We ran r²SCAN on La6PdGe2 (P-62m, #189) and found that its total magnetic moment per atom is 0.21 Bohr magnetons per atom. When BaCuIn2Sn (I4mm) is calculated with PBEsol with spin–orbit coupling, the λ_ep is 0.40, the partial λ of the lowest three phonon branches relative to λ_tot is 32 %, the SC transition temperature (Tc) is 0.19 K, the anisotropic superconducting transition temperature is 0.20 K, the superconducting transition temperature from the McMillan formula is 0.22 K and the critical temperature T_c estimated with the Allen–Dynes equation is 0.23 K. We ran r²SCAN+U+rVV10 on FeSbO2Cl (P1, #1) and found that its cell volume per atom is 16.0 Å^3/atom. When In3GaP3Sb (Cm, #8) is calculated with r²SCAN, the ΔH_f is -0.29 eV atom⁻¹.